DFT results

PET-OMAD-S (machine-learned potential) run on trigonal Mg2SeS (P3m1), 2 + 2 superlattice finished: κl,avg (300 K) = 8.372 W m⁻¹ K⁻¹, 300 K lattice thermal conductivity (LTC) transverse to the c axis = 10.13 W m⁻¹ K⁻¹, κL along the c axis at 300 K = 4.849 W m⁻¹ K⁻¹, average κL at 300 K (isotopically pure) = 8.679 W m⁻¹ K⁻¹
r2SCAN meta-GGA run on YTaGa (P4/nmm) finished: unscreened Drude plasma energy = 3.45 eV, minimum Drude plasma frequency over polarization directions = 0.99 eV, lowest plasmon frequency = 15.71 eV, plasmonic figure of merit −ε′/ε″ at 633 nm = 0.13, total solar absorptance of an opaque surface = 46 %, luminous transmittance T_lum for a 10 nm thin film = 28 %